Calculated properties

Calculations on Rh3PtB (#12) with r2SCAN yield a cell volume of 259.6 Å³, a number of atoms in the cell of 20 and a volume per atom of 12.98 Å³.